Computed values

formula  space group  case  theory  remark  result
Sr2MgAs2  Cmc21  O on As's site, site 4a at 0 0.17 0.73  r²SCAN+rVV10 with HSE06 band edges  -  trap level Et − Ev (+/0) 1.35 eV; trap depth Ec − Et (+/0) 0.50 eV; trap level Et − Ev (0/-) 1.76 eV; trap depth Ec − Et (0/-) 0.09 eV
hexagonal ZrPdAs  P6̄2m, #189  -  r2SCAN meta-GGA  -  stiffness coefficient c11 220 GPa; stiffness coefficient c12 119 GPa; stiffness coefficient c13 121 GPa; stiffness coefficient c33 215 GPa; stiffness coefficient c44 77.4 GPa
monoclinic NbPtS₂Se₂  Pm, #6  pressurized to 1 GPa  r²SCAN+D3(BJ)  -  average volume per atom 20.0 Å³/atom
6H-perovskite Ba₃YbRu₂O₉  -  -  PBEsol+U  without LO-TO splitting  top zone-centre optical mode 791 cm⁻¹
hexagonal HfRhGa  P6̄2m, #189  -  r2SCAN meta-GGA  -  L* 76; a* value -1; yellowness (b*) -3; chroma in the CIE L*a*b* colour space 3
Ca3P14  P21/c  -  r²SCAN+SOC  -  valence-band spin-splitting energy 0.00 meV; valence-band spin-splitting strength αv 0.00 eV Å; spin-splitting energy ΔE (CB) 0.00 meV; CB spin-splitting coefficient α 0.00 eV Å
orthorhombic LaRhS₃  Pnma, #62  -  HSE06 hybrid DFT  -  computed energy gap 1.28 eV
tetragonal CsNaOsO₄  I4̄, #82  (100) plane strained biaxially by -1.5%  GGA-PBEsol  -  strain energy 1.006 meV/atom; half-trace of the in-plane stress tensor (compression negative) -0.476 GPa